Computed values

[r2SCAN] CaCd₄S₅ (P3m1): total magnetic moment per formula unit = 0.00 μB
[HSE06+D3] HgZnAsI (Pmma): total magnetic moment per formula unit = 0.00 μB
[r2SCAN] HT-lithium cobalt oxide: magnetic moment = 0.00 μB per formula unit
[r2SCAN+rVV10] ReSeTe (P6̄m2) (remark: another spin order may be lower): magnetic moment = 0.74 μB per formula unit
[r2SCAN] cubic perovskite CaNbO3 (Pm-3m): net moment per formula unit = 0.00 μB
[PBE] Mn₂AgZn (P4/mmm) (remark: not the ground state): net moment = 7.00 μB/formula unit
[r2SCANh] KCa3NbN4 (I41/a): total magnetic moment = 0.00 μB per formula unit
[r2SCAN] VNi₁₄Ga (P4/mmm): total magnetic moment per formula unit = 6.50 Bohr magnetons